HfZr2TaN4 (P3m1)
functional: DFT (LDA)
conventional cell volume (8 atoms): 88.21 Å³

Bi2AsTe (R-3m)
functional: DFT-PBEsol
conventional cell volume (hexagonal axes): 350.5 Å³
number of atoms in the cell: 12
volume per atom: 29.21 Å³

ScAlN2 (R-3m)
functional: DFT-PBEsol
conventional cell volume (hexagonal axes): 116.9 Å³
number of atoms in the cell: 12
volume per atom: 9.739 Å³

RuCuAl4 (I422)
functional: DFT-PBEsol
conventional cell volume: 180.6 Å³
number of atoms in the cell: 12
volume per atom: 15.05 Å³

CaLiScIn (F-43m)
functional: optB88-vdW
conventional cell volume: 391.7 Å³
number of formula units Z: 4

Nb2Sb2S4F (R-3m)
functional: vdW-DF-cx
conventional cell volume (hexagonal axes): 532.7 Å³
number of atoms in the cell: 27

FeCo2Sn3 (Pmma)
functional: DFT-r2SCAN
conventional cell volume (12 atoms): 210.2 Å³
volume per atom: 17.52 Å³

Ti2VCN2 (I4/mmm)
functional: DFT (LDA)
conventional cell volume: 107.4 Å³
number of atoms in the cell: 12

Ca2Ga2GeO7 (P21)
functional: DFT-r2SCAN
conventional cell volume (Z = 2): 322.8 Å³

Mn3Co5RuBi3 (Imm2)
functional: MACE-MPA-0 (machine-learned potential)
conventional cell volume: 356.8 Å³
number of formula units Z: 2

TaTiMoP3 (R3)
functional: r2SCAN+SOC
conventional cell volume (hexagonal axes, Z = 3): 272.7 Å³

K3LiSiO4 (P21/c)
functional: DFT-r2SCAN
conventional cell volume (Z = 8): 1094 Å³
volume per atom: 15.20 Å³

Mg3HfZr (P63mc)
functional: DFT-r2SCAN
conventional cell volume (10 atoms): 221.3 Å³

Zr4Sn2CN (P-3m1)
functional: DFT-HSE06
conventional cell volume: 139.8 Å³
number of atoms in the cell: 8
volume per atom: 17.48 Å³

infinite-layer SrCuO2 (P4/mmm)
functional: OFR2
conventional cell volume: 52.21 Å³
number of atoms in the cell: 4

Si2Ge3C (Imm2)
functional: DFT-HSE06
conventional cell volume: 213.9 Å³
number of formula units Z: 2